[r²SCAN+rVV10 with HSE06 band edges] Im-3m W(110) on Cmcm Sr2Ta2O7(010) (remark: this method failed a lab check: a barrier's change between two metals on one substrate): n-SBH = -0.03 eV, p-SBH = 4.39 eV
[r²SCAN with hybrid band edges] film of a-Y0.7P0.3O1.8 on GaN (remark: a learned potential made the glass; this method failed a lab check: barrier for electrons): conduction band offset (barrier for electrons) = 2.725 eV
[r²SCAN+rVV10 with HSE06 band edges] SiO2(101) (P4_12_12) contacted by hexagonal Cr2AlC(0001) (remark: this method failed a lab check: a barrier's change between two metals on one substrate): n-SBH = 2.78 eV, p-SBH = 4.77 eV
[r²SCAN+rVV10 with HSE06 band edges] C2/c Pd5B2(100) on P42/mnm SnO2(100), fit 2 (remark: this method failed a lab check: a barrier's change between two metals on one substrate): n-SBH = -0.244 eV, p-SBH = 3.10 eV